crystal  space group  theory  remark  result
orthorhombic Sr2Ru4SiGe3  Amm2  PET-OMat-S (machine-learned potential)  -  volume of the unit cell 389.2 Å³; number of formula units Z 2
monoclinic TaNb3As2P2  Cm  DFT (PBEsol)  -  unit-cell volume 261.0 Å³; number of formula units Z 2
triclinic Y2InGa9N12  P1  PET-OMat-S (machine-learned potential)  -  cell volume 314.9 Å³; number of formula units Z 1
orthorhombic ThRh  Pnma  DFT (r2SCAN)  -  cell volume V 186.0 Å³; number of formula units Z 4; volume per atom 23.25 Å³
HfZrPd2Cu2Al2  P-4m2  r²SCAN+SOC  -  conventional cell volume (8 atoms) 125.3 Å³
monoclinic TaNb2N  C2/m  DFT (PBEsol)  -  conventional cell volume (8 atoms) 116.5 Å³
Al2B3N5  Fmm2  rev-vdW-DF2  -  cell volume (40 atoms) 414.9 Å³
cubic VRu3  Pm-3m  hybrid DFT (HSE06)  -  cell volume (Z = 1) 52.73 Å³; volume per atom 13.18 Å³
ZrOs2  P63/mmc  PET-OMAD-S (machine-learned potential)  -  unit cell volume (12 atoms) 197.4 Å³; volume per atom 16.45 Å³
tetragonal TaNi  P4/nmm  HISS  -  unit cell volume 56.38 Å³; number of atoms in the cell 4
AgAuB4C4  P2/m  PET-MAD-S 1.6 (machine-learned potential)  -  conventional cell volume 115.2 Å³; number of atoms in the cell 10
BiNbO4  I41/amd  MS0  -  volume of the conventional unit cell (24 atoms) 375.8 Å³
MgGeN2  R3m  DFT (r2SCAN)  -  unit cell volume (hexagonal axes) 143.1 Å³; number of formula units Z 3
cubic Au3NbTe4  P-43m  TM  -  unit cell volume 234.4 Å³; number of formula units Z 1; volume per atom 29.30 Å³
Ca2ZrSnN4  P2/m  HSE12s  -  volume of the conventional unit cell 104.1 Å³; number of atoms in the cell 8; volume per atom 13.01 Å³
triclinic ordered Cu2ZnSiSe2.5S1.5  P1  hybrid DFT (HSE06)  -  cell volume 324.6 Å³; number of atoms in the cell 16
orthorhombic Cd2Bi  Fmmm  MACE-MPA-0 (machine-learned potential)  doubtful: it relaxed to a cell whose proportions differ from the given one's by over 8%  cell volume V (Z = 4) 319.5 Å³
antiperovskite Co3CuN  -  DFT (r2SCAN)  -  cell volume V 51.55 Å³; number of formula units Z 1; volume per atom 10.31 Å³
cubic NaIn3  Pm-3m  rSCAN  -  unit cell volume (Z = 1) 100.3 Å³
monoclinic ordered Sc0.4In0.2Al0.4N  C2/m  DFT-LDA  -  volume of the unit cell (20 atoms) 202.6 Å³
tetragonal PbCl4  I-42m  r²SCAN+D3(BJ)  -  unit cell volume (Z = 2) 307.7 Å³; volume per atom 30.77 Å³
HfPd2Pt  P4/mmm  hybrid DFT (HSE06)  -  unit-cell volume (4 atoms) 63.40 Å³; volume per atom 15.85 Å³
β-HgS  F-43m  MACE-MPA-0 (machine-learned potential)  -  conventional cell volume (8 atoms) 217.1 Å³
cubic VCo  Pm-3m  DFT (PBEsol)  -  conventional cell volume (Z = 1) 23.31 Å³
rhombohedral SrPtAl2  R-3m  MACE-MPA-0 (machine-learned potential)  -  unit cell volume (hexagonal axes) 281.8 Å³; number of atoms in the cell 12
tetragonal Sr2CrTaO6  I4/m  DFT (PBEsol)  not the ground state  conventional cell volume (20 atoms) 241.7 Å³
cubic Rb2NaSbF6  Fm-3m  DFT (r2SCAN)  -  volume of the conventional unit cell 700.4 Å³; number of atoms in the cell 40
tetragonal Ba2SnTe2F2  P-4m2  r²SCAN+rVV10  -  unit cell volume 213.5 Å³; number of atoms in the cell 7; volume per atom 30.50 Å³
tetragonal SmNi2As2  I4/mmm  DFT (r2SCAN)  -  unit cell volume (Z = 2) 162.8 Å³
α-WC  -  DFT (r2SCAN)  -  conventional cell volume 20.80 Å³; number of atoms in the cell 2; volume per atom 10.40 Å³
Cu4In4TeSe3S4  P1  hybrid DFT (HSE06)  -  cell volume V 381.2 Å³; number of atoms in the cell 16
tetragonal ZnYPd2  P4/mmm  DFT (PBEsol)  -  unit cell volume 68.75 Å³; number of formula units Z 1